crystal	symmetry	functional	result
FeTiO3	P1	r²SCAN+U	unit cell volume 212.4 Å³; number of formula units Z 4; volume per atom 10.62 Å³
Mn<sub>6</sub>CoRu	Cmmm	DFT (r2SCAN)	unit cell volume (Z = 2) 215.4 Å³
LaAuPb	P63mc	DFT (r2SCAN)	volume of the conventional unit cell (6 atoms) 164.0 Å³
In6GaAlN8	P3m1	DFT-PBEsol	unit-cell volume (16 atoms) 227.4 Å³
NiIr<sub>2</sub>Sn<sub>2</sub>	I4<sub>1</sub>/amd	DFT-PBE	unit-cell volume (Z = 4) 351.2 Å³
MgPbGe<sub>2</sub>N<sub>4</sub>	Cm	DFT-PBE	conventional cell volume (16 atoms) 229.9 Å³
GaScN<sub>2</sub>	P-3m1	rev-vdW-DF2	unit cell volume 98.33 Å³; number of atoms in the cell 8; volume per atom 12.29 Å³
LaYPtZn	Amm2	DFT (r2SCAN)	volume of the unit cell 196.2 Å³; number of atoms in the cell 8